formula & space group & system & functional & remark & result & experiment \\
\hline
Ru4InSb12 & #204 & - & DFT-r2SCAN & - & electric field gradient Vzz at Ru 5.24 ×10²¹ V/m²; Ru-site field-gradient asymmetry parameter 0.00; Ru NQCC (absolute value) 58.2 MHz; highest-frequency Ru NQR line 17.5 MHz; electric field gradient Vzz at In 0.00 ×10²¹ V/m²; electric field gradient Vzz at Sb -20.2 ×10²¹ V/m² & - \\
Y3Pt2Zn9 & #71 & - & DFT-r2SCAN & - & absorption cross section per unit volume of a small sphere in water from 400 to 700 nm 22 μm²/μm³; absorption cross section per unit volume of a small sphere in water from 700 to 1350 nm 4.2 μm²/μm³ & - \\
L10 MnPd(001) & - & terminated by a half-occupied layer of Mn over Pd & DFT-r2SCAN & - & surface formation energy 2.2 J/m2 & - \\
Ba2InAsS5 & #36 & - & DFT-r2SCAN & signs depend on the cell's orientation & second-order non-linear optical coefficient d31 8.08 pm/V; second-order non-linear optical coefficient d32 3.65 pm/V; second-order non-linear optical coefficient d33 3.22 pm/V & - \\
rutile TiO2 & #136 & - & DFT-HSE06 & - & computed band-gap energy 3.4 eV & band gap 3.0 eV (rutile, direct) \\
Ba3Cr2ZrO9 & C2 & - & r2SCAN+U & - & occupation n_2p per O atom 5.1; mean energy of the filled oxygen 2p states measured from the valence band edge -2.45 eV & - \\
ScNbSi2O8 & #119 & - & DFT-r2SCAN & - & m* of holes parallel to the (001) plane 1.9 m0; hole effective mass along c 6.2 m0 & - \\
Fe2MoAl & #225 & double counting: fixed, bands: r2scan, kelvin: 600 & r2SCAN+DMFT at 600 K with a fixed double counting & - & relative DMFT spectral weight of the magnetic ions at the poorer gap edge (taken as 0 for no gap or a gap set by a wide band) 0.00 % & - \\